Calculations on CoPt4Ni3 (I4/mmm, no. 139) with SevenNet-0 (machine-learned potential) yield a volume of the unit cell of 214.1 Å³, a number of formula units Z of 2 and a volume per atom of 13.38 Å³. Calculations on AgCuHgGeSe4 (Ama2, no. 40) with DFT-PBEsol yield a volume of the unit cell of 784.4 Å³ and a number of atoms in the cell of 32. Calculations on HgMg2ZnSeTe3 (Amm2) with DFT (LDA) yield a volume of the unit cell of 480.4 Å³ and a number of atoms in the cell of 16. With DFT (r2SCAN), we obtain for Hf3Zr3CoAlIn (P-6) a volume of the unit cell (9 atoms) of 183.2 Å³. With EAM (force field), we obtain for Mg6CoNi2 (P2, no. 3) (remark: doubtful: it relaxed to a cell whose proportions differ from the given one's by over 8%) a volume of the unit cell of 345.1 Å³ and a number of formula units Z of 2. Calculations on SrBr2 (P63/mmc) with AM05 yield a volume of the unit cell of 171.9 Å³ and a number of atoms in the cell of 6. With SCAN, we obtain for AlGeTe2 (R-3m, no. 166) a volume of the unit cell (hexagonal axes) of 301.9 Å³ and a number of atoms in the cell of 12. Calculations on Cs2CrCl5 (P4/mmm, no. 123) with r2SCAN+U yield a volume of the unit cell (8 atoms) of 269.7 Å³. Calculations on Ta2N (ditantalum nitride) (P-31m, no. 162) with DFT-PBE yield a volume of the unit cell of 121.4 Å³ and a number of formula units Z of 3. Calculations on Nb2Mo2O11 (Imm2, no. 44) with r2SCAN+rVV10 yield a volume of the unit cell of 391.5 Å³ and a number of atoms in the cell of 30. Calculations on AuCu3-type ScGa3 with PET-OMAD-S (machine-learned potential) yield a volume of the unit cell (Z = 1) of 66.19 Å³. Calculations on MgB2O4 (magnesium metaborate) (C2, no. 5) with r2SCAN0 yield a volume of the unit cell (84 atoms) of 639.2 Å³ and a volume per atom of 7.610 Å³. Calculations on FeNbO4 (Cmmm) with DFT-PBEsol (remark: not the ground state) yield a volume of the unit cell (Z = 2) of 132.2 Å³ and a volume per atom of 11.02 Å³. Calculations on Fe2NO5 (I41/amd, no. 141) with CHGNet 0.3.0 (machine-learned potential) yield a volume of the unit cell (Z = 4) of 342.1 Å³. Calculations on MgSc2Ni (P4/mmm, no. 123) with DFT (r2SCAN) yield a volume of the unit cell (4 atoms) of 78.95 Å³. Calculations on In4Se3S (P3m1, no. 156) with r2SCAN+rVV10 yield a volume of the unit cell (8 atoms) of 230.1 Å³. Calculations on CsSmCdTe3 (Cmcm, no. 63) with r2SCAN+rVV10 yield a volume of the unit cell of 904.8 Å³ and a number of formula units Z of 4. With r2SCAN+rVV10, we obtain for Cs2AgNbSe4 (Fddd, no. 70) a volume of the unit cell (Z = 8) of 2205 Å³. Calculations on LaTaO4 (lanthanum tantalate) (P2/c, no. 13) with DFT-PBEsol yield a volume of the unit cell (12 atoms) of 162.7 Å³ and a volume per atom of 13.56 Å³. With DFT (r2SCAN), we obtain for HfWRu (I4/mmm, no. 139) a volume of the unit cell of 397.0 Å³ and a number of atoms in the cell of 24. Calculations on TiPdGe (Pnma, no. 62) with PET-OMat-S (machine-learned potential) yield a volume of the unit cell of 189.2 Å³ and a number of atoms in the cell of 12. Calculations on Ge5C3 (P-43m, no. 215) with DFT-PBEsol yield a volume of the unit cell of 114.4 Å³, a number of atoms in the cell of 8 and a volume per atom of 14.30 Å³. Calculations on AlPbP (P3m1, no. 156) with DFT (r2SCAN) yield a volume of the unit cell of 154.9 Å³, a number of formula units Z of 2 and a volume per atom of 25.82 Å³. With PET-OMAD-S (machine-learned potential), we obtain for GeAs2 (germanium diarsenide) (Pa-3, no. 205) a volume of the unit cell of 245.1 Å³ and a number of atoms in the cell of 12.